TiMo3Se5Te3 (Cm), (100) in-plane biaxial strain of +0.75% by r²SCAN+D3(BJ) => volume 23 Å³/atom
BaSi2P2 (P42mc), electron self-trapping by DFT (r2SCAN) (remark: no self-trapped carrier was found) => trapping energy 0.00 eV
Na2Mg2RuH8 (Pbam) by DFT (r2SCAN) => electron density of states mass 2.5 m_e, effective density of conduction states at 300 K 1e+20 per cm³, distance to the next conduction band 0.00 eV, hole mass 5.1 m_e, hole density of states mass 5.3 m_e, effective density of valence states at 300 K 3.1e+20 per cm³
NaSr2LaSe4 (P2/m) by r²SCAN+rVV10 shifted to the HSE06 gap => refractive index at long wavelengths 2.28, electronic permittivity 5.21, refractive index at 589 nm 2.43, birefringence at long wavelengths 0.075, birefringence at 589 nm 0.094, onset of direct absorption at 1 per μm 3.12 eV